First-principles data

| Crystal | Symmetry | Functional | Result |
|---|---|---|---|
| rock salt AlN | - | PET-OMAD-S+D3(BJ) (machine-learned potential) | volume of the conventional unit cell (8 atoms) 64.84 Å³ |
| K2AgVSe4 | Fddd | r²SCAN+rVV10 | volume of the conventional unit cell 1833 Å³; number of formula units Z 8 |
| cubic Sc3BSb | Pm-3m, cubic | DFT-r2SCAN | volume of the conventional unit cell (Z = 1) 99.10 Å³ |
| AgCuIn2S2Te2 | C2 | MACE-MPA-0 (machine-learned potential) | volume of the conventional unit cell (16 atoms) 449.2 Å³ |